Computed values

r2SCAN meta-GGA run on monoclinic Mn₂Pd₈Al [C2/m] finished: elastic stiffness C44 = 80.2 GPa, elastic stiffness C55 = 35.0 GPa, elastic stiffness C66 = 77.8 GPa, elastic stiffness C15 = -23.8 GPa, elastic stiffness C25 = -1.2 GPa, elastic stiffness C35 = 20.8 GPa
r2SCAN+rVV10 run on monoclinic Ba₂ScMg₂Bi₄ [C2/m] finished: elastic stiffness C46 = 6.5 GPa
r2SCAN meta-GGA run on Ti2Fe4Al3 [P-3m1] finished: elastic stiffness C11 = 326 GPa, elastic stiffness C12 = 92.3 GPa, elastic stiffness C13 = 57.4 GPa, elastic stiffness C33 = 364 GPa, elastic stiffness C44 = 87.6 GPa, elastic stiffness C14 = 32.0 GPa
r2SCAN+U run on monoclinic FeSnWO₆ [C2/c] finished: elastic stiffness C44 = 114 GPa, elastic stiffness C55 = 124 GPa, elastic stiffness C66 = 93.7 GPa, elastic stiffness C15 = -4.3 GPa, elastic stiffness C25 = -11.8 GPa, elastic stiffness C35 = 3.1 GPa
r2SCAN meta-GGA run on orthorhombic MgZnO₂ [Pmc2₁] finished: elastic stiffness C44 = 46.7 GPa, elastic stiffness C55 = 46.5 GPa, elastic stiffness C66 = 44.9 GPa
r2SCAN+rVV10 run on orthorhombic caesium lead bromide finished: elastic stiffness C44 = 6.4 GPa, elastic stiffness C55 = 13.2 GPa, elastic stiffness C66 = 7.6 GPa
r2SCAN+rVV10 and r2SCAN run on monoclinic AgGaP₂S₆ [C2] finished: elastic stiffness C46 = -1.5 GPa
r2SCAN+rVV10 run on triclinic C₁₅H₈Br₂N₂ [P1̄] finished: elastic stiffness C44 = 4.1 GPa, elastic stiffness C55 = 5.1 GPa, elastic stiffness C66 = 3.0 GPa, elastic stiffness C14 = 0.1 GPa, elastic stiffness C15 = 1.2 GPa, elastic stiffness C16 = -0.3 GPa
r2SCAN meta-GGA run on orthorhombic Sc₂ZnN [Cmcm] finished: elastic stiffness C44 = 94.0 GPa, elastic stiffness C55 = 92.8 GPa, elastic stiffness C66 = 11.6 GPa
r2SCAN meta-GGA run on rhombohedral Y₃Ni₇Ga₂ [R3̄m] finished: elastic stiffness C11 = 216 GPa, elastic stiffness C12 = 89.1 GPa, elastic stiffness C13 = 87.4 GPa, elastic stiffness C33 = 245 GPa, elastic stiffness C44 = 58.8 GPa, elastic stiffness C14 = 12.0 GPa
r2SCAN meta-GGA run on Nb2Mn3Ru [P63/mmc] finished: elastic stiffness C11 = 261 GPa, elastic stiffness C12 = 105 GPa, elastic stiffness C13 = 97.0 GPa, elastic stiffness C33 = 305 GPa, elastic stiffness C44 = 97.5 GPa
r2SCAN meta-GGA run on tetragonal Y₂Pd₄InGe₃ [P4̄m2] finished: elastic stiffness C11 = 158 GPa, elastic stiffness C12 = 78.4 GPa, elastic stiffness C13 = 111 GPa, elastic stiffness C33 = 165 GPa, elastic stiffness C44 = 38.5 GPa, elastic stiffness C66 = 36.5 GPa
r2SCAN meta-GGA run on tetragonal Mg₂NiAu₄ [I4/mmm] finished: elastic stiffness C11 = 169 GPa, elastic stiffness C12 = 95.9 GPa, elastic stiffness C13 = 94.6 GPa, elastic stiffness C33 = 131 GPa, elastic stiffness C44 = 58.5 GPa, elastic stiffness C66 = 32.1 GPa
r2SCAN meta-GGA run on Ba2SrCu3F14 [C2/c] finished: elastic stiffness C11 = 111 GPa, elastic stiffness C12 = 54.2 GPa, elastic stiffness C13 = 47.7 GPa, elastic stiffness C22 = 101 GPa, elastic stiffness C23 = 44.5 GPa, elastic stiffness C33 = 103 GPa
r2SCAN meta-GGA run on monoclinic Pb₂Zn₃(PO₄)₂(TeO₃)₂ [P2₁/c] finished: elastic stiffness C11 = 137 GPa, elastic stiffness C12 = 51.9 GPa, elastic stiffness C13 = 62.6 GPa, elastic stiffness C22 = 84.3 GPa, elastic stiffness C23 = 40.5 GPa, elastic stiffness C33 = 109 GPa
r2SCAN meta-GGA run on tetragonal TaVW₄ [P4/mmm] finished: elastic stiffness C11 = 480 GPa, elastic stiffness C12 = 177 GPa, elastic stiffness C13 = 184 GPa, elastic stiffness C33 = 464 GPa, elastic stiffness C44 = 102 GPa, elastic stiffness C66 = 108 GPa